First-principles data

La4C2F5 (#71) by r2SCAN => stiffness coefficient c12 54.5 GPa, stiffness coefficient c13 30.8 GPa, stiffness coefficient c22 111 GPa, stiffness coefficient c23 53.7 GPa, stiffness coefficient c33 96.8 GPa
La2RhAgZn4 (Amm2) by r2SCAN (remark: elastically unstable) => stiffness coefficient c44 -5.4 GPa, stiffness coefficient c55 23.8 GPa, stiffness coefficient c66 47.4 GPa